Computed values

Within r2SCAN, LaPtIn [Pnma] is found to have a ħω_p of 2.96 eV, an RMS Fermi velocity of 3.93 ×10⁵ m/s, a product of resistivity and mean free path of 24.0 ×10⁻¹⁶ Ω m², a lowest plasma frequency ωp of 2.34 eV, an ωp,max of 3.39 eV and an electrical resistivity times electron mean free path (ρ·λ) for transport along the best axis of 18.8 ×10⁻¹⁶ Ω m².

Within r2SCAN, Pd4Ag3 [I4/mmm] is found to have a ħω_p of 5.93 eV, an RMS Fermi velocity of 6.34 ×10⁵ m/s, a product of resistivity and mean free path of 9.63 ×10⁻¹⁶ Ω m², a lowest plasma frequency ωp of 5.38 eV, an ωp,max of 6.18 eV and an electrical resistivity times electron mean free path (ρ·λ) for transport along the best axis of 8.35 ×10⁻¹⁶ Ω m².

Sr5Pd3 [I4/mcm] was studied in r2SCAN, where its ħω_p equals 2.09 eV, its RMS Fermi velocity equals 3.47 ×10⁵ m/s, its product of resistivity and mean free path equals 41.9 ×10⁻¹⁶ Ω m², its lowest plasma frequency ωp equals 1.83 eV, its ωp,max equals 2.53 eV and its electrical resistivity times electron mean free path (ρ·λ) for transport along the best axis equals 27.8 ×10⁻¹⁶ Ω m².

Sr2RhCu3Ge4 [P-4m2] was studied in r2SCAN, where its ħω_p equals 4.91 eV, its RMS Fermi velocity equals 6.05 ×10⁵ m/s, its product of resistivity and mean free path equals 13.3 ×10⁻¹⁶ Ω m², its lowest plasma frequency ωp equals 2.06 eV, its ωp,max equals 5.83 eV and its electrical resistivity times electron mean free path (ρ·λ) for transport along the best axis equals 9.51 ×10⁻¹⁶ Ω m².